Simulation summary

vacancy-ordered double perovskite cesium hexabromoplatinate(IV) (Fm-3m) by r2SCAN+rVV10 → cell volume (36 atoms) 1187 Å³
Co3Ag3Sn2 (Pmm2) by PET-OMat-S (machine-learned potential) → unit-cell volume (Z = 1) 130.6 Å³
1T-tantalum disulphide (P-3m1) by PBE+D3(BJ) → volume of the conventional unit cell 55.43 Å³, number of formula units Z 1
VFeO2F2 (Pmc21) by PBE+U → cell volume (Z = 2) 137.9 Å³
Sr3Bi4 (Fdd2) by DFT (PBEsol) → unit cell volume 1980 Å³, number of atoms in the cell 56
K2LiLuCl6 (R-3m) by WC → cell volume (hexagonal axes) 1585 Å³, number of formula units Z 6
NiPtOCl2 (C2/c) by MACE-MPA-0 (machine-learned potential) (remark: doubtful: it relaxed to a cell whose proportions differ from the given one's by over 8%) → conventional cell volume (20 atoms) 428.4 Å³, volume per atom 21.42 Å³
MgV2F12 (P31c) by r2SCAN+U+rVV10 → volume of the conventional unit cell (Z = 2) 358.8 Å³